According to r2SCAN+SOC, free holes in hexagonal Mo3RbSe3 (No. 176) (remark: The undoped crystal's own electrons and holes change the coefficient by 10 μV/K or more up to 10²⁰ per cm³ at 300 K, up to 10²⁰ at 600 K and up to 10²⁰ at 900 K, and the second set's often at heavier doping and lower temperature too. Those values, of which some even have their sign reversed, hang on the gap, and on giving electrons and holes the same relaxation time. r2SCAN can close a real gap. HSE06 gives these bands no gap) has a thermopower S with 1e+18 carriers/cm³ at 300 K of -1 μV K⁻¹ and a thermopower S with 1e+19 carriers/cm³ at 300 K of 4 μV K⁻¹.
At the r2SCAN+SOC level, free holes in costibite cobalt antimony sulfide (No. 31) (remark: The undoped crystal's own electrons and holes change the coefficient by 10 μV/K or more up to 10²⁰ per cm³ at 300 K, up to 10²⁰ at 600 K and up to 10²⁰ at 900 K, and the second set's often at heavier doping and lower temperature too. Those values, of which some even have their sign reversed, hang on the overlap, and on giving electrons and holes the same relaxation time. r2SCAN can close a real gap. HSE06 gives these bands a gap of 0.58 eV) shows a thermopower S with 1e+18 carriers/cm³ at 300 K of 22 μV K⁻¹, a thermopower S with 1e+19 carriers/cm³ at 300 K of 33 μV K⁻¹, a thermopower S with 1e+20 carriers/cm³ at 300 K of 86 μV K⁻¹ and a thermopower S with 1e+21 carriers/cm³ at 300 K of 28 μV K⁻¹.
According to HSE06+SOC, free holes in tetragonal LiSi (lithium monosilicide) (No. 88) has a thermopower S with 1e+18 carriers/cm³ at 300 K of 340 μV K⁻¹, a thermopower S with 1e+19 carriers/cm³ at 300 K of 191 μV K⁻¹, a thermopower S with 1e+20 carriers/cm³ at 300 K of 118 μV K⁻¹ and a thermopower S with 1e+21 carriers/cm³ at 300 K of 37 μV K⁻¹.
According to r2SCAN+SOC, electrons in Ta2NiSe5 (Cmcm) (remark: The undoped crystal's own electrons and holes change the coefficient by 10 μV/K or more up to 10²⁰ per cm³ at 300 K, up to 10²¹ at 600 K and up to 10²¹ at 900 K, and the second set's often at heavier doping and lower temperature too. Those values hang on the overlap, and on giving electrons and holes the same relaxation time. r2SCAN can close a real gap) has a thermopower S with 1e+20 carriers/cm³ at 300 K of -21 μV K⁻¹ and a thermopower S with 1e+21 carriers/cm³ at 300 K of -43 μV K⁻¹.
According to r2SCAN+SOC, free holes in palmierite-type strontium orthovanadate has a thermopower S with 1e+18 carriers/cm³ at 300 K of 770 μV K⁻¹, a thermopower S with 1e+19 carriers/cm³ at 300 K of 571 μV K⁻¹, a thermopower S with 1e+20 carriers/cm³ at 300 K of 374 μV K⁻¹ and a thermopower S with 1e+21 carriers/cm³ at 300 K of 182 μV K⁻¹.
According to HSE06+SOC, electrons in La2OSeF2 (R-3m) has a thermopower S with 1e+18 carriers/cm³ at 300 K of -576 μV K⁻¹, a thermopower S with 1e+19 carriers/cm³ at 300 K of -377 μV K⁻¹, a thermopower S with 1e+20 carriers/cm³ at 300 K of -181 μV K⁻¹ and a thermopower S with 1e+21 carriers/cm³ at 300 K of -36 μV K⁻¹.
At the HSE06+SOC level, free holes in monoclinic Al(OH)2Br·2H2O (No. 15) (remark: The holes are so heavy that they may hop rather than move in bands, which the calculation assumes) shows a thermopower S with 1e+18 carriers/cm³ at 300 K of 755 μV K⁻¹, a thermopower S with 1e+19 carriers/cm³ at 300 K of 556 μV K⁻¹, a thermopower S with 1e+20 carriers/cm³ at 300 K of 359 μV K⁻¹ and a thermopower S with 1e+21 carriers/cm³ at 300 K of 167 μV K⁻¹.
At the r2SCAN+SOC level, free holes in monoclinic Sn2Mg2AsP3 (No. 5) shows a thermopower S with 1e+18 carriers/cm³ at 300 K of 483 μV K⁻¹, a thermopower S with 1e+19 carriers/cm³ at 300 K of 297 μV K⁻¹, a thermopower S with 1e+20 carriers/cm³ at 300 K of 155 μV K⁻¹ and a thermopower S with 1e+21 carriers/cm³ at 300 K of 64 μV K⁻¹.